First-principles data

* Hf2ZrSiC4 (P3m1), P3m1 order with 30% unlike pairs: r2SCAN meta-GGA energy measured from that of the P3m1 ordering with an unlike-pair fraction of 20% 1.096 meV atom⁻¹
* trigonal Y₂H₂BrI₃ (P3̄m1, no. 164), P-3m1 order with 20% unlike pairs: DFT-LDA (remark: doubtful: it includes the strain energy of another functional's geometry) energy measured from that of the P3m1 ordering with an unlike-pair fraction of 20% 0.026 meV atom⁻¹